According to r2SCAN, monoclinic SY8Zn2 (space group No. 12) has a states at the Fermi level per eV per atom of its element (Y 4d) of 0.60, a states at the Fermi level per eV per atom of its element (Zn 3d) of 0.009 and a states at the Fermi level per eV per atom of its element (S 3p) of 0.023.
At the r2SCAN level, Pt5CuZn6 (space group Cmmm) shows a states at the Fermi level per eV per atom of its element (Pt 5d) of 0.17, a states at the Fermi level per eV per atom of its element (Cu 3d) of 0.090 and a states at the Fermi level per eV per atom of its element (Zn 3d) of 0.008.